First-principles data

According to DFT (r2SCAN), Y3TaPt12 (space group P4/mmm) has a net magnetic moment of 0.00 μB per formula unit.
According to r2SCAN+rVV10, Li3Lu2As3 (lithium lutetium arsenide) (space group R-3m, No. 166) has a total magnetic moment of 0.00 μB/formula unit.
At the DFT (r2SCAN) level, KNa2B3O6 (space group C2/c) shows a net magnetic moment of 0.00 μB per formula unit.
According to DFT (r2SCAN), Pb2TeS (space group R-3m, No. 166) has a total spin moment of 0.00 μB per formula unit.
At the r2SCAN+U level, Cd2MnUO6 (cadmium manganese uranium oxide) (space group C2/c, No. 15) (remark: the magnetic order is undecided) shows a net magnetic moment of 5.0 μB per formula unit.
At the r2SCAN+rVV10 level, Tl2CdSiTe4 (space group I-42m, No. 121) shows a total spin moment of 0.00 μB/formula unit.
According to DFT (r2SCAN), GeSi2N4 (space group Cc, No. 9) has a total spin moment of 0.00 μB/formula unit.
According to SCAN, nickel monoxide (space group R-3m, No. 166) has a net magnetic moment of 0.00 μB/formula unit.
At the DFT (PBEsol) level, Ac3Mg3Ni2Zn (space group P-62m) shows a total spin moment of 0.00 μB per formula unit.
According to DFT (r2SCAN), Sc2SnS4 (scandium tin sulfide) (space group Pnma, No. 62) has a net moment per formula unit of 0.00 μB.
At the r2SCAN+rVV10 level, lead nickelate (space group Pnma, No. 62) shows a magnetic moment of 0.00 μB/formula unit.
At the DFT (r2SCAN) level, K3Mn2O4 (potassium manganese oxide) (space group Fddd, No. 70) (remark: another spin order may be lower) shows a magnetic moment of 9.0 μB per formula unit.
At the DFT (r2SCAN) level, SrGa2O(BO3)2 (space group R-3c, No. 167) shows a net moment of 0.00 μB/formula unit.
At the DFT (PBE) level, SrCo3O4 (space group Pm-3m) (remark: another spin order may be lower) shows a total spin moment of 9.00 μB/formula unit.
According to DFT-LDA, Mo5Fe3 (space group Cmmm) (remark: another spin order may be lower) has a total magnetic moment per formula unit of 5.27 μB.
At the hybrid DFT (HSE06) level, MgHgCd2Se4 (magnesium mercury cadmium selenide) (space group I-42m, No. 121) shows a magnetic moment of 0.00 μB/formula unit.
At the vdW-DF3-opt2 level, Ti2Nb2C3Cl2 (space group R3m) shows a net magnetisation per formula unit of 0.00 Bohr magnetons.
According to DFT (r2SCAN), TiRu2Zn2 (space group I4/mmm) has a net moment of 0.00 μB/formula unit.
According to DFT (r2SCAN), NaHF2 (space group R-3m) has a net magnetisation per formula unit of 0.00 Bohr magnetons.
At the DFT (r2SCAN) level, Li6UHf2N6 (space group P-31m) shows a total spin moment of 0.00 μB/formula unit.
At the sX-LDA level, TlCuF3 (thallium copper fluoride) (space group Pm-3m, No. 221) shows a magnetic moment of 1.00 μB/formula unit.
According to DFT (r2SCAN), Sr3GaO2 (strontium gallium oxide) (space group P21/m, No. 11) has a magnetic moment per formula unit of 0.00 μB.
At the hybrid DFT (HSE06) level, Cd2MnCl6 (cadmium manganese chloride) (space group P-31m, No. 162) (remark: another spin order may be lower) shows a magnetic moment of 5.00 μB/formula unit.
According to hybrid DFT (HSE06), DyTiSbO6 (space group P312, No. 149) (remark: 4f moments left out) has a net magnetic moment of 0.00 μB/formula unit.